{"compound": "YInPb2O7", "space_group": "Imma", "method": "r2SCAN meta-GGA", "CBM effective mass [m_e]": 0.20}
{"compound": "C4O2Se4", "space_group": "P21/c, No. 14", "system": "under biaxial strain of +1.5% in the (010) plane, other dimensions fixed", "method": "r²SCAN+D4", "CBM effective mass [m_e]": 2.45}
{"compound": "SrTa2O6 (strontium metatantalate)", "space_group": "P4/mmm, No. 123", "system": "under biaxial strain of +2% in the (001) plane, other dimensions fixed", "method": "r2SCAN meta-GGA", "remark": "doubtful", "CBM effective mass [m_e]": 0.45}
{"compound": "C10H10Br2CdN2", "space_group": "Pnnm, No. 58", "method": "r²SCAN+rVV10", "CBM effective mass [m_e]": 4.40}
{"compound": "GaIrS3", "space_group": "P21/m", "method": "r²SCAN+rVV10", "CBM effective mass [m_e]": 1.10}
{"compound": "Li2NdReN4", "space_group": "Pmn21, No. 31", "method": "r2SCAN meta-GGA", "CBM effective mass [m_e]": 1.40}
{"compound": "Hf2PbSiO8", "space_group": "Cmm2", "method": "r2SCAN meta-GGA", "CBM effective mass [m_e]": 0.41}
{"compound": "chalcopyrite copper gallium ditelluride", "system": "uniaxial ε_[100] = +3%, ε⊥ = 0", "method": "HSE06 hybrid DFT", "CBM effective mass [m_e]": 0.09}
{"compound": "SrAu2Se2", "space_group": "I41/amd, No. 141", "method": "r²SCAN+rVV10", "CBM effective mass [m_e]": 0.41}
{"compound": "CsBr3", "space_group": "R-3m", "method": "HLE17", "CBM effective mass [m_e]": 1.86}
{"compound": "K4Mg3VF12", "space_group": "Im-3m", "method": "r²SCAN+U", "CBM effective mass [m_e]": 0.53}
{"compound": "C6H4ClN3", "space_group": "P-1, No. 2", "system": "under 1.5 GPa pressure", "method": "rVV10", "CBM effective mass [m_e]": 3.24}